DFT results

1. tetragonal Sr$_2$TaMoO$_6$ in I4/m, tetragonal: r2SCAN+U volume of the conventional unit cell 262.8 Å³, number of formula units Z 2